Calculated properties

Task: estimate the r2SCAN+SOC result for SrLaPt2P2 in P-3m1 (remark: doubtful: it includes the strain energy of another functional's geometry).
Answer: formation enthalpy -1.40 eV per atom

Task: estimate the r2SCAN result for C2CuZr4 in Cmcm, no. 63.
Answer: formation enthalpy -0.65 eV per atom

Q: What does r2SCAN give for MoPdV2 in P4/mmm, no. 123?
A: The formation enthalpy is -0.12 eV per atom.

Q: What does r2SCAN+SOC give for Hf2N3Nb2 in Imm2, no. 44?
A: The formation enthalpy is -1.39 eV per atom.

Task: estimate the PET-OMAD-S (machine-learned potential) result for MoN2Zn in P63mc, no. 186.
Answer: formation enthalpy -0.46 eV per atom

Task: estimate the LDA result for delta-Ga3Ni5.
Answer: formation enthalpy -0.43 eV per atom

Q: What does r2SCAN+rVV10 give for As4Sn3 in I-42m, no. 121 (spin-unpolarized)?
A: The formation enthalpy is -0.07 eV per atom.

Q: What does HSEsol give for Li7NbO6 in P1, no. 1?
A: The formation enthalpy is -2.28 eV per atom.

Q: What does r2SCAN give for N3ScY2 in P-3m1, no. 164?
A: The formation enthalpy is -1.98 eV per atom.

Q: What does r2SCAN+U give for bismuth manganite in Pnma, no. 62?
A: The formation enthalpy is -1.68 eV per atom.

Q: What does r2SCAN give for InPd6Te2 in P-62m, no. 189?
A: The formation enthalpy is -0.35 eV per atom.

Task: estimate the r2SCAN result for AuPSr in I41md, no. 109.
Answer: formation enthalpy -1.00 eV per atom

Task: estimate the LDA result for CInLa2Ni in P4/mmm, no. 123 (remark: doubtful: it includes the strain energy of another functional's geometry).
Answer: formation enthalpy -0.22 eV per atom

Task: estimate the r2SCAN+rVV10 result for CSe2V2 in R-3m, no. 166.
Answer: formation enthalpy -0.76 eV per atom

Q: What does r2SCAN give for BCrFe in C2/m, no. 12?
A: The formation enthalpy is -0.18 eV per atom.

Q: What does r2SCAN+U give for InNiO6Pu in P-31c, no. 163?
A: The formation enthalpy is -1.88 eV per atom.

Task: estimate the r2SCAN result for Cu2HgO in I41/amd, no. 141.
Answer: formation enthalpy -0.34 eV per atom

Q: What does HSEsol give for Mg3Sb2 in P-3m1?
A: The formation enthalpy is -0.49 eV per atom.
Measurements on Mg3Sb2 (P-3m1) find a formation enthalpy of -68 kcal/mol.

Q: What does r2SCAN give for zinc selenite in Pbca, no. 61?
A: The formation enthalpy is -1.19 eV per atom.
As measured, ZnSeO3 (phase not stated) has a formation enthalpy of -155.9 kcal/mol, or -1.352 eV/atom (298 K).

Task: estimate the r2SCAN result for B3GaN4 in P3m1, no. 156.
Answer: formation enthalpy -0.79 eV per atom

Q: What does r2SCAN give for scheelite lithium lutetium fluoride?
A: The formation enthalpy is -4.01 eV per atom.

Q: What does rev-vdW-DF2 give for CsCl-type AgLa in Pm-3m, no. 221?
A: The formation enthalpy is -0.27 eV per atom.

Task: estimate the HSE06 result for CuGa2Te4 in P-42m, no. 111.
Answer: formation enthalpy -0.32 eV per atom

Task: estimate the r2SCAN result for ordered Zr0.5Ti2.5N in P3m1, no. 156.
Answer: formation enthalpy -0.96 eV per atom

Task: estimate the PBEsol result for PtLi8 in I4/mmm.
Answer: formation enthalpy -0.15 eV per atom

Q: What does r2SCAN give for AlHfPdPt in F-43m, no. 216?
A: The formation enthalpy is -0.99 eV per atom.

Task: estimate the WC result for Al5Co4W in P4/mmm, no. 123 (remark: doubtful: it includes the strain energy of another functional's geometry).
Answer: formation enthalpy -0.44 eV per atom

Task: estimate the PET-OMAD-S (machine-learned potential) result for C2InNb4Sn in P-6m2, no. 187.
Answer: formation enthalpy -0.51 eV per atom

Task: estimate the r2SCAN result for Ir2RhSc4 in R-3m, no. 166.
Answer: formation enthalpy -1.00 eV per atom

Q: What does r2SCAN give for Cd2IrSn2 in Aea2, no. 41 (superlattice with a 1 + 1 repeat)?
A: The formation enthalpy is 0.00 eV per atom.

Q: What does MACE-MPA-0 (machine-learned potential) give for FeGa4Sc2Sn2 in I4/mmm, no. 139?
A: The formation enthalpy is -0.39 eV per atom.

Task: estimate the HSE06 result for La2S5Sb in Pbam, no. 55.
Answer: formation enthalpy -1.59 eV per atom